Simulation summary

At the r2SCAN+rVV10 level, V4Sb5 (Pmma) shows a cell volume of 396.7 Å³ and a number of formula units Z of 2.

According to MACE-MPA-0 (machine-learned potential), orthorhombic Cu2GeSe3 (Imm2) has a cell volume (Z = 2) of 266.5 Å³.